Simulation summary

According to rVV10, C₃₂H₃₀O₈S₂ (P-1) (at 2 GPa) (remark: doubtful) has a direction-averaged hole mass m_h (harmonic mean) of 5.904 m₀.

According to DFT (PBEsol), CuHfSn (P6₃mc) has a calculated bandgap energy of 0.00 eV.

At the PBE0 level, BaO6Br2 (C2/c) shows a calculated bandgap energy of 6.95 eV.

According to DFT (r2SCAN), Mn₃Pt (Pm-3m) (spins parallel) (remark: doubtful) has an average volume per atom of 15.2 Å³/atom.

According to r2SCAN+rVV10, C₂₆H₂₈CoF₂N₄O₁₀ (P-1) has a valence-band separation E_v1 − E_v2 within the VBM spin channel of 0.02 eV and an energy distance to the opposite-spin VBM of 0.31 eV.

According to r2SCAN+D3(BJ)-ATM, H substituting for O (site 2 of 3) in Ba2WO3F4 (Cc) (1 in 12) has an energy of substitution of 4.26 eV.

At the DFT (r2SCAN) level, the (100) surface of Pb2NbO2(SeO3)2Cl (P21) (ending in O over Se) shows a mean tensile surface stress (τ_11 + τ_22)/2 of 0.4 N/m.

At the r2SCAN+rVV10 level, trichlorobiphenyl (Cc) shows an electron effective mass along a direction 2° from [100] of 3.0 m₀ and an effective mass of electrons at an angle of 2° to the normal of the ab plane of 11 m₀.

According to r2SCAN+U, NiFeTeO₆ (P4₂nm) (at 600 K) has a median phonon MFP for thermal transport of 16 nm, a median group velocity v_g of the heat carriers of 3.4 km/s and a κ-weighted median phonon relaxation time of 4.0 ps.

At the DFT (r2SCAN) level, NbVFe (Amm2) shows an average volume per atom of 14.3 Å³/atom.

According to hybrid DFT (HSE06), CrVO3 (P1) has a calculated bandgap energy of 2.62 eV.

At the DFT (r2SCAN) level, PbSbO₂I (Cmcm) shows an energy above hull (E_hull) of 0.0 meV per atom, a cohesion energy of 3.69 eV per atom, a D_calc of 7.29 g cm⁻³ and an energy of formation including the spin-orbit interaction of -1.151 eV per atom.

According to DFT (r2SCAN), CaRhAg (Imma) has an incompressibility of 97 GPa.

At the r2SCAN+rVV10 level, PuBr₂ (P6₃mc) shows an average volume per atom of 30.5 Å³/atom.

According to hybrid DFT (HSE06), Mg3MnRu3Sb3O20 (Cmm2) has a calculated smallest direct gap of 0.94 eV.

According to r2SCAN+rVV10, a film of Fm-3m vanadium nitride (100) on I4/mcm strontium disulfide (112) has a minimum interfacial distance of 2.47 Å and an interface dipole potential of 0.635 eV.

At the DFT (r2SCAN) level, Ni₃GeS₄ (C2) shows an elastic tensor component C46 of -2.6 GPa.

At the DFT (LDA) level, CrGaSe₃ (P2₁/m) (no spin) (remark: doubtful: it includes the strain energy of another functional's geometry) shows a total energy with respect to the ferromagnetically initialized calculation of 261.7 meV per Cr atom.

At the r2SCAN+rVV10 shifted to the HSE06 gap level, UOAt (P4/nmm) shows a refractive index at 589 nm (E ⊥ c) of 2.86 and a RI at 589 nm (along c) of 2.90.

According to r2SCAN+U, LiMnPu2O8 (Cmmm) has a saturation magnetic polarisation J_s of 0.65 T.

At the hybrid DFT (HSE06) level, the (210) surface of NaPrTe2 (Fd-3m) (ending in Pr0.5Te0.5 (out of NaPrTe2) over NaPr0.5Te1.5 (out of NaPrTe2) and NaPrTe2, from the bulk band edges) (remark: 4f levels left out) shows a surface ionisation energy of 4.53 eV.

According to hybrid DFT (HSE06), Ba24Sn7RuO40 (C2) has a calculated bandgap energy of 2.35 eV.

According to r2SCAN + spin-orbit coupling, TiGeO₄ (Cmmm) has an intrinsic Seebeck coefficient at 900 K of -369 μV K⁻¹.

According to DFT (r2SCAN), YCo₂Cu (R3m) has a L* value of 79, an a* (CIELAB colour) of 0.00, a b* coordinate in CIELAB colour space of -1 and a C* value in CIELAB color space of 1.

At the r2SCAN+rVV10 level, R-3m NaInS2(10-14) on Fm-3m CaO(100) shows a work of separation (WoS) of 0.498 J/m², a minimum interfacial distance of 2.20 Å and an interface dipole potential of 1.28 eV.

According to r2SCAN0, spinel cadmium chromium sulfide (Fd-3m) has a calculated bandgap energy of 3.02 eV. In experiments on it, the optical gap is 1.57 eV (spinel, absorption edge).

According to DFT (PBEsol), SrPt₂GaAl (I-4m2) has a D(E) averaged from about 0.4 eV below to about 0.4 eV above E_F of 0.459 states/eV per atom.

At the DFT (r2SCAN) level, SnF₃ (Fm-3m) shows a wavenumber of the lowest-lying optical phonon at the Brillouin zone centre (negative if imaginary) of -27.98 1/cm, an average high-frequency dielectric constant of 2.417, an isotropically averaged refractive index n(λ → ∞) of 1.555 and a n_e − n_o of 0.000.

According to r2SCAN+U, InTiO₃ (C2/m) has a D_calc of 5.27 g cm⁻³ and a ΔE vs. competing phases of 5 meV per atom.

According to DFT (r2SCAN), TbCo₉Si₄ (I4/mcm) (remark: 4f moments left out) has a d ln μ/d ln V of the magnetic moment μ of 0.86 and a K of 200 GPa.

According to r2SCAN+U, SrWF₆ (P-1) has a shortest W–F distance of 1.95 Å and a shortest Sr–F distance of 2.43 Å.

At the DFT (r2SCAN) level, ordered Ga₀.₇₅Al₀.₂₅N (Pm) shows a constant-volume temperature coefficient of the bandgap at 300 K of -0.31 meV/K, a band gap ZPR at fixed lattice parameters of -227 meV and an explicit electron-phonon contribution to the E_g shift at 300 K (zero-point plus thermal) of -278 meV.